Computed values

| Formula | Symmetry | Functional | Unit cell volume [Å³] | Number of atoms in the cell |
|---|---|---|---|---|
| TaSbSe5 | P2/m | PBEsol | 382.1 | 14 |